DFT results

| formula | symmetry | theory | remark | result |
|---|---|---|---|---|
| Rh3InPbS2 | R-3m | r²SCAN+SOC | The undoped crystal's own electrons and holes change the coefficient by 10 μV/K or more up to 10²¹ per cm³ at 300 K, up to 10²¹ at 600 K and up to 10²¹ at 900 K, and the second set's often at heavier doping and lower temperature too. Those values, of which some even have their sign reversed, hang on the overlap, and on giving electrons and holes the same relaxation time. r2SCAN can close a real gap. HSE06 gives these bands no gap | intrinsic electrical conductivity divided by the relaxation time at 300 K 70 ×10¹⁸ per Ω m s; intrinsic electrical conductivity divided by the relaxation time at 600 K 74 ×10¹⁸ per Ω m s; intrinsic electrical conductivity divided by the relaxation time at 900 K 80 ×10¹⁸ per Ω m s |
| HfZnPN | R-3m | r²SCAN+SOC | The undoped crystal's own electrons and holes change the coefficient by 10 μV/K or more up to 10¹⁹ per cm³ at 600 K and up to 10²⁰ at 900 K, and the second set's often at heavier doping and lower temperature too. Those values hang on the gap, and on giving electrons and holes the same relaxation time. r2SCAN usually makes a gap too narrow. HSE06 gives these bands a gap of 0.78 eV | intrinsic electrical conductivity divided by the relaxation time at 300 K 0.0031 ×10¹⁸ per Ω m s; intrinsic electrical conductivity divided by the relaxation time at 600 K 0.27 ×10¹⁸ per Ω m s; intrinsic electrical conductivity divided by the relaxation time at 900 K 1.5 ×10¹⁸ per Ω m s |
| Hf2N2Se | P63/mmc | r²SCAN+SOC | The undoped crystal's own electrons and holes change the coefficient by 10 μV/K or more up to 10¹⁸ per cm³ at 900 K, and the second set's often at heavier doping and lower temperature too. Those values hang on the gap, and on giving electrons and holes the same relaxation time. r2SCAN usually makes a gap too narrow | intrinsic a-axis conductivity normalised by the relaxation time τ at 600 K 0.00071 ×10¹⁸ per Ω m s; intrinsic a-axis conductivity normalised by the relaxation time τ at 900 K 0.028 ×10¹⁸ per Ω m s; ratio of c-axis electrical conductivity to relaxation time at 600 K without doping 0.00047 ×10¹⁸ per Ω m s; ratio of c-axis electrical conductivity to relaxation time at 900 K without doping 0.014 ×10¹⁸ per Ω m s |
| Bi3ScSe6 | P21/m | HSE06+SOC | - | undoped σ/τ along the least conducting axis at 300 K 1.9e-05 ×10¹⁸ per Ω m s; undoped σ/τ along the least conducting axis at 600 K 0.014 ×10¹⁸ per Ω m s; undoped σ/τ along the least conducting axis at 900 K 0.12 ×10¹⁸ per Ω m s |
| SrPtGe3 | I4mm | r²SCAN+SOC | The undoped crystal's own electrons and holes change the coefficient by 10 μV/K or more up to 10²¹ per cm³ at 300 K, up to 10²¹ at 600 K and up to 10²¹ at 900 K, and the second set's often at heavier doping and lower temperature too. Those values, of which some even have their sign reversed, hang on the overlap, and on giving electrons and holes the same relaxation time. HSE06 gives these bands no gap | intrinsic a-axis conductivity normalised by the relaxation time τ at 300 K 460 ×10¹⁸ per Ω m s; intrinsic a-axis conductivity normalised by the relaxation time τ at 600 K 460 ×10¹⁸ per Ω m s; intrinsic a-axis conductivity normalised by the relaxation time τ at 900 K 470 ×10¹⁸ per Ω m s; ratio of c-axis electrical conductivity to relaxation time at 300 K without doping 340 ×10¹⁸ per Ω m s; ratio of c-axis electrical conductivity to relaxation time at 600 K without doping 340 ×10¹⁸ per Ω m s; ratio of c-axis electrical conductivity to relaxation time at 900 K without doping 340 ×10¹⁸ per Ω m s |
| Nb2Rh2InSb | I-42d | r²SCAN+SOC | The undoped crystal's own electrons and holes change the coefficient by 10 μV/K or more up to 10¹⁸ per cm³ at 600 K and up to 10¹⁹ at 900 K, and the second set's often at heavier doping and lower temperature too. Those values hang on the gap, and on giving electrons and holes the same relaxation time. HSE06 gives these bands a gap of 0.82 eV | intrinsic a-axis conductivity normalised by the relaxation time τ at 300 K 0.00030 ×10¹⁸ per Ω m s; intrinsic a-axis conductivity normalised by the relaxation time τ at 600 K 0.073 ×10¹⁸ per Ω m s; intrinsic a-axis conductivity normalised by the relaxation time τ at 900 K 0.61 ×10¹⁸ per Ω m s; ratio of c-axis electrical conductivity to relaxation time at 300 K without doping 0.00010 ×10¹⁸ per Ω m s; ratio of c-axis electrical conductivity to relaxation time at 600 K without doping 0.031 ×10¹⁸ per Ω m s; ratio of c-axis electrical conductivity to relaxation time at 900 K without doping 0.27 ×10¹⁸ per Ω m s |
| BiAlS3 | P21/c | r²SCAN+SOC | - | undoped electrical conductivity over relaxation time along the best-conducting direction at 900 K 8.8e-05 ×10¹⁸ per Ω m s; intrinsic conductivity per relaxation time σ/τ at 900 K along the second most conductive axis 7.2e-05 ×10¹⁸ per Ω m s; undoped σ/τ along the least conducting axis at 900 K 4.6e-05 ×10¹⁸ per Ω m s |
| Pd3V2S8 | P-3m1 | r²SCAN+SOC | The undoped crystal's own electrons and holes change the coefficient by 10 μV/K or more up to 10¹⁹ per cm³ at 900 K, and the second set's often at heavier doping and lower temperature too. Those values hang on the gap, and on giving electrons and holes the same relaxation time. r2SCAN usually makes a gap too narrow. HSE06 gives these bands a gap of 1.71 eV | intrinsic electrical conductivity divided by the relaxation time at 600 K 0.00067 ×10¹⁸ per Ω m s; intrinsic electrical conductivity divided by the relaxation time at 900 K 0.029 ×10¹⁸ per Ω m s |
| AgZn2AlTe4 | I-42m | r²SCAN+SOC | - | intrinsic electrical conductivity divided by the relaxation time at 900 K 0.00055 ×10¹⁸ per Ω m s |
| Hf2Ni2GaBi | I-42d | r²SCAN+SOC | The undoped crystal's own electrons and holes change the coefficient by 10 μV/K or more up to 10¹⁹ per cm³ at 600 K and up to 10²⁰ at 900 K, and the second set's often at heavier doping and lower temperature too. Those values, of which some even have their sign reversed, hang on the gap, and on giving electrons and holes the same relaxation time. HSE06 gives these bands a gap of 0.42 eV | intrinsic a-axis conductivity normalised by the relaxation time τ at 300 K 0.00061 ×10¹⁸ per Ω m s; intrinsic a-axis conductivity normalised by the relaxation time τ at 600 K 0.14 ×10¹⁸ per Ω m s; intrinsic a-axis conductivity normalised by the relaxation time τ at 900 K 1.1 ×10¹⁸ per Ω m s; ratio of c-axis electrical conductivity to relaxation time at 300 K without doping 0.00034 ×10¹⁸ per Ω m s; ratio of c-axis electrical conductivity to relaxation time at 600 K without doping 0.10 ×10¹⁸ per Ω m s; ratio of c-axis electrical conductivity to relaxation time at 900 K without doping 0.90 ×10¹⁸ per Ω m s |
| delafossite CuInO2 | R-3m | HSE06+SOC | - | intrinsic a-axis conductivity normalised by the relaxation time τ at 900 K 0.00052 ×10¹⁸ per Ω m s; ratio of c-axis electrical conductivity to relaxation time at 900 K without doping 0.00035 ×10¹⁸ per Ω m s |
| CaAs | P-62m | r²SCAN+SOC | The undoped crystal's own electrons and holes change the coefficient by 10 μV/K or more up to 10¹⁹ per cm³ at 300 K, up to 10²⁰ at 600 K and up to 10²⁰ at 900 K, and the second set's often at heavier doping and lower temperature too. Those values, of which some even have their sign reversed, hang on the gap, and on giving electrons and holes the same relaxation time. r2SCAN can close a real gap. HSE06 gives these bands a gap of 0.27 eV | intrinsic electrical conductivity divided by the relaxation time at 300 K 1.7 ×10¹⁸ per Ω m s; intrinsic electrical conductivity divided by the relaxation time at 600 K 5.2 ×10¹⁸ per Ω m s; intrinsic electrical conductivity divided by the relaxation time at 900 K 10 ×10¹⁸ per Ω m s |
| Y3AlC3 | Pmma | HSE06+SOC | - | intrinsic a-axis conductivity normalised by the relaxation time τ at 300 K 300 ×10¹⁸ per Ω m s; intrinsic a-axis conductivity normalised by the relaxation time τ at 600 K 300 ×10¹⁸ per Ω m s; intrinsic a-axis conductivity normalised by the relaxation time τ at 900 K 290 ×10¹⁸ per Ω m s; σb/τ (undoped, 300 K) 330 ×10¹⁸ per Ω m s; σb/τ (undoped, 600 K) 320 ×10¹⁸ per Ω m s; σb/τ (undoped, 900 K) 320 ×10¹⁸ per Ω m s |
| SrCuScSeS2 | Cmcm | HSE06+SOC | - | intrinsic electrical conductivity divided by the relaxation time at 900 K 0.00016 ×10¹⁸ per Ω m s |
| molybdenum(IV) telluride | P-6m2 | HSE06+SOC | - | intrinsic a-axis conductivity normalised by the relaxation time τ at 600 K 0.00017 ×10¹⁸ per Ω m s; intrinsic a-axis conductivity normalised by the relaxation time τ at 900 K 0.014 ×10¹⁸ per Ω m s |
| Sr4SnTe5 | I4/mmm | HSE06+SOC | - | intrinsic electrical conductivity divided by the relaxation time at 600 K 0.00029 ×10¹⁸ per Ω m s; intrinsic electrical conductivity divided by the relaxation time at 900 K 0.014 ×10¹⁸ per Ω m s |
| CaIr2B2 | Fddd | r²SCAN+SOC | The undoped crystal's own electrons and holes change the coefficient by 10 μV/K or more up to 10²¹ per cm³ at 300 K, up to 10²¹ at 600 K and up to 10²¹ at 900 K, and the second set's often at heavier doping and lower temperature too. Those values hang on the overlap, and on giving electrons and holes the same relaxation time. r2SCAN can close a real gap. HSE06 gives these bands no gap | intrinsic a-axis conductivity normalised by the relaxation time τ at 300 K 90 ×10¹⁸ per Ω m s; intrinsic a-axis conductivity normalised by the relaxation time τ at 600 K 91 ×10¹⁸ per Ω m s; intrinsic a-axis conductivity normalised by the relaxation time τ at 900 K 93 ×10¹⁸ per Ω m s; σb/τ (undoped, 300 K) 180 ×10¹⁸ per Ω m s; σb/τ (undoped, 600 K) 180 ×10¹⁸ per Ω m s; σb/τ (undoped, 900 K) 180 ×10¹⁸ per Ω m s |
| ordered Sn0.8Ge0.2Se | I4 | HSE06+SOC | - | intrinsic a-axis conductivity normalised by the relaxation time τ at 300 K 0.0077 ×10¹⁸ per Ω m s; intrinsic a-axis conductivity normalised by the relaxation time τ at 600 K 0.51 ×10¹⁸ per Ω m s; intrinsic a-axis conductivity normalised by the relaxation time τ at 900 K 2.7 ×10¹⁸ per Ω m s; ratio of c-axis electrical conductivity to relaxation time at 300 K without doping 0.0057 ×10¹⁸ per Ω m s; ratio of c-axis electrical conductivity to relaxation time at 600 K without doping 0.36 ×10¹⁸ per Ω m s; ratio of c-axis electrical conductivity to relaxation time at 900 K without doping 1.9 ×10¹⁸ per Ω m s |
| Na2MgPb | P63/mmc | r²SCAN+SOC | The undoped crystal's own electrons and holes change the coefficient by 10 μV/K or more up to 10²⁰ per cm³ at 300 K, up to 10²⁰ at 600 K and up to 10²⁰ at 900 K, and the second set's often at heavier doping and lower temperature too. Those values, of which some even have their sign reversed, hang on the overlap, and on giving electrons and holes the same relaxation time. r2SCAN can close a real gap. HSE06 gives these bands no gap | intrinsic a-axis conductivity normalised by the relaxation time τ at 300 K 25 ×10¹⁸ per Ω m s; intrinsic a-axis conductivity normalised by the relaxation time τ at 600 K 26 ×10¹⁸ per Ω m s; intrinsic a-axis conductivity normalised by the relaxation time τ at 900 K 28 ×10¹⁸ per Ω m s; ratio of c-axis electrical conductivity to relaxation time at 300 K without doping 5.9 ×10¹⁸ per Ω m s; ratio of c-axis electrical conductivity to relaxation time at 600 K without doping 7.0 ×10¹⁸ per Ω m s; ratio of c-axis electrical conductivity to relaxation time at 900 K without doping 9.3 ×10¹⁸ per Ω m s |
| CdInAsS | R3m | HSE06+SOC | - | intrinsic a-axis conductivity normalised by the relaxation time τ at 600 K 0.0012 ×10¹⁸ per Ω m s; intrinsic a-axis conductivity normalised by the relaxation time τ at 900 K 0.031 ×10¹⁸ per Ω m s; ratio of c-axis electrical conductivity to relaxation time at 600 K without doping 0.00076 ×10¹⁸ per Ω m s; ratio of c-axis electrical conductivity to relaxation time at 900 K without doping 0.020 ×10¹⁸ per Ω m s |
| RuSbP | Pmn21 | HSE06+SOC | - | ratio of c-axis electrical conductivity to relaxation time at 300 K without doping 1.2e-05 ×10¹⁸ per Ω m s; ratio of c-axis electrical conductivity to relaxation time at 600 K without doping 0.015 ×10¹⁸ per Ω m s; ratio of c-axis electrical conductivity to relaxation time at 900 K without doping 0.20 ×10¹⁸ per Ω m s |
| Cu2SiSe3 | Cc | HSE06+SOC | - | intrinsic electrical conductivity divided by the relaxation time at 900 K 0.0011 ×10¹⁸ per Ω m s |
| Mg2TiTa2N6 | C2/m | HSE06+SOC | - | undoped electrical conductivity over relaxation time along the best-conducting direction at 900 K 0.00038 ×10¹⁸ per Ω m s; intrinsic conductivity per relaxation time σ/τ at 900 K along the second most conductive axis 0.00032 ×10¹⁸ per Ω m s; undoped σ/τ along the least conducting axis at 900 K 0.00015 ×10¹⁸ per Ω m s |
| La4PdO7 | C2/m | r²SCAN+SOC | The undoped crystal's own electrons and holes change the coefficient by 10 μV/K or more up to 10¹⁸ per cm³ at 600 K and up to 10²⁰ at 900 K, and the second set's often at heavier doping and lower temperature too. Those values, of which some even have their sign reversed, hang on the gap, and on giving electrons and holes the same relaxation time. r2SCAN usually makes a gap too narrow. HSE06 gives these bands a gap of 2.17 eV | intrinsic electrical conductivity divided by the relaxation time at 600 K 0.021 ×10¹⁸ per Ω m s; intrinsic electrical conductivity divided by the relaxation time at 900 K 0.32 ×10¹⁸ per Ω m s |